Computed values

Q: What does r2SCAN give for NiGeSe (space group P2₁3, #198)?
A: The bulk modulus is 112 GPa.

Q: What does PBE give for Ni2HfGa (space group Fm-3m)?
A: The bulk modulus is 159 GPa.